DFT (r2SCAN) gives U2Mo (space group Fmmm) a unit cell volume of 226.1 Å³ and a number of atoms in the cell of 12.
DFT (r2SCAN) predicts that SrZnAsP (space group Imm2) has a unit cell volume (Z = 4) of 351.8 Å³ and a volume per atom of 21.99 Å³.